Calculated properties

Calculations on C at the O position adjacent to a F interstitial in monoclinic O<sub>2</sub>Zr with r2SCAN (remark: C_O–F_i(0) can rearrange into a lower defect; the host may rearrange around C_O–F_i(0); C_O–F_i can rearrange into a lower defect) yield a metastable (+/0) charge transition level above the VBM of 1.89 eV.
Calculations on B at the Si position adjacent to a H interstitial in α-quartz O<sub>2</sub>Si with HSE06 (remark: B_Si–H_i(-2) is lower with its parts further apart; the host may rearrange around B_Si–H_i(-2)) yield a metastable (−/2−) charge transition level above the VBM of 5.94 eV and a metastable (−/2−) charge transition level below the CBM of 1.84 eV.
Calculations on Ti at the Hf position adjacent to a H interstitial in polar orthorhombic HfO<sub>2</sub> in No. 29 with HSE06 yield a metastable (0/−) charge transition level above the VBM of 4.74 eV, a metastable (0/−) charge transition level below the CBM of 1.35 eV, a metastable (−/2−) charge transition level above the VBM of 3.92 eV, a metastable (−/2−) charge transition level below the CBM of 2.17 eV, a metastable (3−/4−) charge transition level above the VBM of 6.02 eV and a metastable (3−/4−) charge transition level below the CBM of 0.06 eV.
With HSE06, we obtain for Ga on the Zn site adjacent to the In vacancy in indium gallium zinc oxide (InGaZnO<sub>4</sub>) in No. 10 (ordered alloy) (remark: the host may rearrange around Ga_Zn–v_In(+1); Ga_Zn–v_In(0) can rearrange into a lower defect; Ga_Zn–v_In can rearrange into a lower defect) a metastable (+/0) charge transition level above the VBM of 1.27 eV and a metastable (+/0) charge transition level below the CBM of 1.72 eV.
With r2SCAN, we obtain for C at the Al position adjacent to the O vacancy in corundum (Al<sub>2</sub>O<sub>3</sub>) (remark: C_Al–v_O(-4) can rearrange into a lower defect; C_Al–v_O(-4) may not be converged; C_Al–v_O can rearrange into a lower defect; the host may rearrange around C_Al–v_O(-4)) a metastable (3−/4−) charge transition level above the VBM of 5.95 eV.
Calculations on Si on Hf's site next to W on Hf's site in HfZrO4 in Pc (an ordered alloy) with PBE0 (remark: some electrons of Si_Hf–W_Hf(-3) may be the host's own) yield a metastable (3−/4−) charge transition level above the VBM of 5.75 eV.
Calculations on S at the P position adjacent to the P vacancy in zinc-blende InP in No. 216 with HSE06 yield a metastable (2+/+) charge transition level above the VBM of 0.99 eV and a metastable (2+/+) charge transition level below the CBM of 0.36 eV.